DFT results

Compound	Space group	Functional	Result
Ir5Ni	No. 8	r2SCAN	average Bader volume of Ni 9.8 Å^3; average Bader volume of Ir 14.6 Å^3
Mo3Sb7	Im-3m	r2SCAN	average Bader volume of Mo 16.7 Å^3; average Bader volume of Sb 24.7 Å^3
half-Heusler lanthanum platinum bismuthide	-	r²SCAN+rVV10	average Bader volume of La 22.4 Å^3; average Bader volume of Pt 27.4 Å^3; average Bader volume of Bi 32.5 Å^3
wurtzite-derived Mg2SbN3	-	r2SCAN	average Bader volume of Mg 5.4 Å^3; average Bader volume of Sb 13.9 Å^3; average Bader volume of N 18.8 Å^3
Al2Ac2Ge	No. 63	r2SCAN	average Bader volume of Ac 29.6 Å^3; average Bader volume of Al 23.8 Å^3; average Bader volume of Ge 35.3 Å^3
UThBa2S6	No. 14	r²SCAN+rVV10	average Bader volume of Ba 27.6 Å^3; average Bader volume of Th 20.6 Å^3; average Bader volume of U 19.5 Å^3; average Bader volume of S 32.2 Å^3
Ag3MgSr2	No. 69	r2SCAN	average Bader volume of Sr 21.7 Å^3; average Bader volume of Mg 15.6 Å^3; average Bader volume of Ag 36.3 Å^3
RhLa4Ge	No. 11	r2SCAN	average Bader volume of La 28.7 Å^3; average Bader volume of Rh 33.0 Å^3; average Bader volume of Ge 36.5 Å^3
Ga9Cu2Y3	No. 71	r2SCAN	average Bader volume of Y 16.0 Å^3; average Bader volume of Cu 15.5 Å^3; average Bader volume of Ga 18.9 Å^3
In6CuNiBa2	No. 166	r2SCAN	average Bader volume of Ba 30.2 Å^3; average Bader volume of Ni 16.4 Å^3; average Bader volume of Cu 19.4 Å^3; average Bader volume of In 28.7 Å^3
Pt4CrSr2Ge3	No. 115	r2SCAN	average Bader volume of Sr 17.4 Å^3; average Bader volume of Cr 13.0 Å^3; average Bader volume of Pt 24.5 Å^3; average Bader volume of Ge 16.6 Å^3
ZnIrCl6	C2	r²SCAN+rVV10	average Bader volume of Zn 10.2 Å^3; average Bader volume of Ir 13.9 Å^3; average Bader volume of Cl 25.8 Å^3
Sc6CoSn2	P-62m	r2SCAN	average Bader volume of Sc 14.0 Å^3; average Bader volume of Co 34.4 Å^3; average Bader volume of Sn 39.5 Å^3
PtSrGeSi2	No. 107	r2SCAN	average Bader volume of Sr 17.5 Å^3; average Bader volume of Pt 26.0 Å^3; average Bader volume of Ge 20.6 Å^3; average Bader volume of Si 16.0 Å^3
NiP3O9	P212121	r²SCAN+U	average Bader volume of Ni 7.5 Å^3; average Bader volume of P 2.9 Å^3; average Bader volume of O 14.4 Å^3
TaZrLaN3	No. 11	r2SCAN	average Bader volume of La 17.8 Å^3; average Bader volume of Zr 12.0 Å^3; average Bader volume of Ta 12.9 Å^3; average Bader volume of N 12.4 Å^3
Mg2Cd3TeS4	I-4m2	r²SCAN+rVV10	average Bader volume of Mg 6.5 Å^3; average Bader volume of Cd 21.5 Å^3; average Bader volume of Te 41.0 Å^3; average Bader volume of S 34.5 Å^3
MgCu2O4	No. 74	r2SCAN	average Bader volume of Cu 8.6 Å^3; average Bader volume of Mg 4.3 Å^3; average Bader volume of O 11.9 Å^3
LaY15O24	C2	r2SCAN	average Bader volume of La 19.1 Å^3; average Bader volume of Y 13.0 Å^3; average Bader volume of O 16.3 Å^3
Ag2Pd	No. 139	r2SCAN	average Bader volume of Pd 16.6 Å^3; average Bader volume of Ag 16.3 Å^3
Pt4RuW	No. 12	r2SCAN	average Bader volume of W 12.7 Å^3; average Bader volume of Ru 13.5 Å^3; average Bader volume of Pt 15.8 Å^3
Cu2RhSr2	No. 71	r2SCAN	average Bader volume of Sr 19.9 Å^3; average Bader volume of Rh 29.3 Å^3; average Bader volume of Cu 20.5 Å^3
AuRbS	No. 63	r²SCAN+rVV10	average Bader volume of Rb 26.7 Å^3; average Bader volume of Au 30.3 Å^3; average Bader volume of S 29.4 Å^3
In4Rh5Y	No. 123	r2SCAN	average Bader volume of Y 13.7 Å^3; average Bader volume of Rh 19.2 Å^3; average Bader volume of In 15.3 Å^3